With PBE, we obtain for MnCdCu4Si2Se8 (Pm) a cell volume of 371.5 Å³ and a number of atoms in the cell of 16.